compound; symmetry; method; result
ScIrAl4GeSi; R3m, No. 160; DFT (r2SCAN); unit cell volume (hexagonal axes, 24 atoms) 435.8 Å³
Ga2Al2AsSb3; R3m, No. 160; MACE-MPA-0 (machine-learned potential); "unit cell volume (hexagonal axes) 680.8 Å³; number of formula units Z 3"
RbLiTe; P4/nmm; hybrid DFT (HSE06); "unit cell volume 194.6 Å³; number of atoms in the cell 6; volume per atom 32.43 Å³"
TiIrGe; P-6m2, No. 187; MACE-MPA-0 (machine-learned potential); unit cell volume (Z = 1) 45.42 Å³
La6Ge2TeSe3; C2/m, No. 12; r2SCAN+rVV10; "unit cell volume 722.6 Å³; number of formula units Z 2"
Li2InBS4; I-4; optB86b-vdW; "unit cell volume 299.6 Å³; number of formula units Z 2"
SrIrPd; Imma, No. 74; DFT (PBEsol); unit cell volume (Z = 4) 228.2 Å³
Ba2AcNpO6; P21/c; DFT (r2SCAN); unit cell volume (20 atoms) 361.8 Å³
Cu2Ga2SSe3; P1, No. 1; PET-OMat-S+D3(BJ) (machine-learned potential); "unit cell volume 333.1 Å³; number of formula units Z 2; volume per atom 20.82 Å³"
Nb5Mn4Rh; P4/mmm, No. 123; PET-OMat-S (machine-learned potential); unit cell volume (Z = 1) 148.4 Å³
MgZnO2; P4/mmm, No. 123; PET-OMAD-S+D3(BJ) (machine-learned potential); "unit cell volume (4 atoms) 37.36 Å³; volume per atom 9.341 Å³"
Li2CdGeS2Se2; C2, No. 5; MS-PBEl; "unit cell volume 374.3 Å³; number of formula units Z 2; volume per atom 23.39 Å³"
V6SnSb; Pm-3, No. 200; MS-PBEl; unit cell volume (Z = 1) 119.9 Å³
CuHg2GaTe4; Pmn21; r2SCAN+rVV10; "unit cell volume 489.1 Å³; number of formula units Z 2"
MgLa2SnO6; R-3, No. 148; MACE-MPA-0 (machine-learned potential); "unit cell volume (hexagonal axes, Z = 3) 394.3 Å³; volume per atom 13.14 Å³"
Au2HfAl; Fm-3m, No. 225; r2SCAN-L; unit cell volume (Z = 4) 287.7 Å³
ZnTlAsSe; R3m, No. 160; DFT (PBEsol); unit cell volume (hexagonal axes, Z = 3) 317.6 Å³
Cu3Au2Ag3Sn4; P2/m, No. 10; DFT (PBE); "unit cell volume 233.6 Å³; number of atoms in the cell 12"
rock-salt ZnS; Fm-3m; DFT (r2SCAN); "unit cell volume (Z = 4) 129.7 Å³; volume per atom 16.21 Å³"
W2IrCu; Cmmm; DFT (PBEsol); unit cell volume (8 atoms) 113.8 Å³
RhPtPb4; I422; DFT (r2SCAN); unit cell volume (Z = 2) 276.3 Å³
monoclinic Na3Sc2(PO4)3; C2/c, No. 15; DFT (r2SCAN); "unit cell volume 1014 Å³; number of atoms in the cell 80"
Ni4GeSi; Pmn2_1, No. 31; revTPSS; "unit cell volume 131.5 Å³; number of formula units Z 2"
Zr2AlC MAX phase; P63/mmc; MACE-MPA-0 (machine-learned potential); "unit cell volume 138.1 Å³; number of atoms in the cell 8; volume per atom 17.26 Å³"